Calculated properties

Mn3TeI4 in R3m by r²SCAN+U+rVV10 (remark: the magnetic order is undecided) => maximum on-site magnetic moment 4.52 Bohr magnetons, J$_s$ 0.18 T, energetic preference for ferromagnetism over the lowest-lying alternative ordering -26 meV per magnetic atom
tetragonal spinel LiMn$_2$O$_4$ by r²SCAN+U => maximum on-site magnetic moment 3.02 Bohr magnetons, J$_s$ 0.00 T, magnitude of the spin polarisation P at the Fermi energy 0.0 %, energetic preference for ferromagnetism over the lowest-lying alternative ordering -23 meV per magnetic atom
Rh2TiTe4 in C2/m by r²SCAN+rVV10 => maximum on-site magnetic moment 1.05 Bohr magnetons, J$_s$ 0.00 T, magnitude of the spin polarisation P at the Fermi energy 0.0 %, energetic preference for ferromagnetism over the lowest-lying alternative ordering -13.2 meV per magnetic atom
BaCrO3 in R-3m by r²SCAN => maximum on-site magnetic moment 1.73 Bohr magnetons, J$_s$ 0.00 T, magnitude of the spin polarisation P at the Fermi energy 0.0 %, energetic preference for ferromagnetism over the lowest-lying alternative ordering -4 meV per magnetic atom